monoclinic Al3Ba2Cu2 (No. 12); r2SCAN; states at the Fermi level per eV per atom of its element (Ba 5d) 0.73; states at the Fermi level per eV per atom of its element (Cu 3d) 0.079; states at the Fermi level per eV per atom of its element (Al 3p) 0.33
orthorhombic GaMnS4Sc (No. 62); r²SCAN shifted to the HSE06 gap; refractive index at long wavelengths 2.49; electronic permittivity 6.22; refractive index at 589 nm 2.69; birefringence at long wavelengths 0.083; birefringence at 589 nm 0.124; onset of direct absorption at 1 per μm 2.56 eV
orthorhombic Cu2GeSSe2 (No. 36); r2SCAN; electron effective mass 0.07 electron masses
m-zirconium oxide, As_O, crystallographic site 4e, x/a = 0.43, y/b = 0.17, z/c = 0.66; r²SCAN with HSE06 band edges (remark: further charges may be stable); transition level above valence band (+3/+1) 2.68 eV; transition level below conduction band (+3/+1) 2.53 eV; transition level above valence band (+1/-1) 3.42 eV; transition level below conduction band (+1/-1) 1.79 eV
orthorhombic Li2O7P2Pd (No. 74), for T = 600 K; r2SCAN; lattice thermal conductivity (a) 2.1 W/(m K); lattice thermal conductivity (b) 3.3 W/(m K); lattice thermal conductivity (c) 1.7 W/(m K)
La2ThFe3Co10Ni2 (C2); r2SCAN; formation energy -0.01 eV per atom
tetragonal AuRhZn2 (No. 123); PBEsol with spin–orbit coupling; electron phonon coupling lambda 0.15; three lowest branches share of lambda 47 %; superconducting temperature 0.00 K; superconducting temperature anisotropic 0.00 K; Sommerfeld coefficient with phonon enhancement 2.0 mJ/(K² mol of formula units); states of both spins at Fermi level 0.19 per eV per atom
hexagonal SnYZn (No. 194); r²SCAN with spin–orbit coupling (remark: The undoped crystal's own electrons and holes change the coefficient by 10 μV/K or more up to 10²¹ per cm³ at 300 K, up to 10²¹ at 600 K and up to 10²¹ at 900 K, and the second set's often at heavier doping and lower temperature too. Those values, of which some even have their sign reversed, hang on the overlap, and on giving electrons and holes the same relaxation time. r2SCAN can close a real gap. HSE06 gives these bands no gap); undoped Seebeck coefficient with scattering by density of states (300 K) -11 μV/K; undoped Seebeck coefficient with scattering by density of states (600 K) -10 μV/K; undoped Seebeck coefficient with scattering by density of states (900 K) -6 μV/K
orthorhombic Cu3FeO3 (No. 38); r²SCAN+U, by a search for non-collinear orders; net moment with spins free to turn 0.00 μB per formula unit
Y4MgFe (C2/m); r2SCAN; mean Bader basin volume (Y) 25.5 Å³; mean Bader basin volume (Mg) 37.2 Å³; mean Bader basin volume (Fe) 29.4 Å³
cubic CuGaIn (No. 216); r2SCAN; interband ε2 (3 eV) 7.0; interband ε2 (5 eV) 5.0
monoclinic CsH5O8P2 (No. 14); r2SCAN; elastic constant (C44) 7.5 GPa; elastic constant (C55) 3.3 GPa; elastic constant (C66) 6.2 GPa; elastic constant (C15) 0.2 GPa; elastic constant (C25) 2.5 GPa; elastic constant (C35) -3.9 GPa
tetragonal NbPd14Zn (No. 123); r2SCAN; electrons per atom (filled shells, Nb 4d) 3.8; band centre from the Fermi level (filled shells, Nb 4d) -3.43 eV; electrons per atom (filled shells, Pd 4d) 9.3; band centre from the Fermi level (filled shells, Pd 4d) -2.69 eV; electrons per atom (filled shells, Zn 3d) 10; band centre from the Fermi level (filled shells, Zn 3d) -7.03 eV
Sc7Sn3C2 (Cmmm); r2SCAN (remark: metallic, and in good metals electrons carry most of the heat); bulk over shear modulus 1.69; longitudinal sound speed 5.68 km/s; transverse sound speed 3.27 km/s; mean sound speed 3.63 km/s; Debye temperature 403 K; minimum lattice thermal conductivity 0.94 W/(m K)
orthorhombic AgSc2Se (No. 63); r2SCAN; states at the Fermi level per eV per atom of its element (Sc 3d) 0.81; states at the Fermi level per eV per atom of its element (Ag 4d) 0.049; states at the Fermi level per eV per atom of its element (Se 4p) 0.050
trigonal Pt2RuSi4W2 (No. 156); LDA; volume 16.1 Å³ per atom
HgI2-type zinc dichloride; r²SCAN+rVV10; distance to the next valence band 0.00 eV
TaNbMo2 (C2/m); optB88-vdW; volume 16.9 Å³ per atom
Nb3WCo2 (P4/mmm); optB88-vdW (remark: doubtful: the result may owe much to the strain of another method's geometry); magnetic moment 0.49 μB per atom
triclinic Fe3Mg2Mo5O30Sr10 (No. 2); r²SCAN+U; energy above hull 5 meV/atom; density 5.52 g/cm³
hexagonal AgAs2CuSr2 (No. 187), Ag_Cu⁰, 24-atom supercell, elemental reference states; r2SCAN; formation energy -0.12 eV
rhombohedral FeO6RbRh2 (No. 148); r²SCAN+U (remark: the magnetic order is undecided); magnetic moment 0.30 μB per atom
Si/Si0.8125Ge0.1875 on Si0.75Ge0.25(001); HSE06 with spin–orbit coupling; electron barrier from the first layer into the second 0.144 eV; hole barrier from the first layer into the second -0.098 eV; calculated first layer's gap 0.961 eV; calculated second layer's gap 1.007 eV
AlGeSe3 (P-31m); r²SCAN+rVV10; bulk over shear modulus 1.85; longitudinal sound speed 3.59 km/s; transverse sound speed 2.01 km/s; mean sound speed 2.24 km/s; Debye temperature 233 K; minimum lattice thermal conductivity 0.52 W/(m K)
orthorhombic IrMo2Ta3 (No. 65); r2SCAN (remark: metallic, and in good metals electrons carry most of the heat); bulk over shear modulus 2.23; longitudinal sound speed 5.16 km/s; transverse sound speed 2.73 km/s; mean sound speed 3.06 km/s; Debye temperature 358 K; minimum lattice thermal conductivity 0.92 W/(m K)
trigonal C3Nb2Ti (No. 164), rich: C; r2SCAN; surface energy of the lowest termination of the easiest face at the C-rich limit 1.63 J/m²; work function of the lowest termination of the easiest face at the C-rich limit 3.65 eV
hexagonal InMgY (No. 189); r2SCAN; interband ε2 (3 eV) 13; interband ε2 (5 eV) 6.3
C4H8CuF2N2O2 (P21/c); r²SCAN+rVV10; bulk modulus 18 GPa
hexagonal AgGeSc (No. 189); r2SCAN; shear modulus 60.1 GPa; Young's modulus 151 GPa; Poisson ratio 0.25; density 6.79 g/cm³; hydrostatic bulk modulus 103 GPa; universal anisotropy index 0.06
orthorhombic C2K3O6 (No. 58); r2SCAN; volume 16.9 Å³ per atom
triclinic Ag5Au5Mg (No. 2); r2SCAN; electrons per atom (filled shells, Ag 4d) 9.9; band centre from the Fermi level (filled shells, Ag 4d) -4.66 eV; electrons per atom (filled shells, Au 5d) 9.8; band centre from the Fermi level (filled shells, Au 5d) -4.38 eV
Cs2ZnSiO4 (Cmc21); r2SCAN; electrons per atom (filled shells, O 2p) 5.3; band centre from the valence band top (filled shells, O 2p) -2.05 eV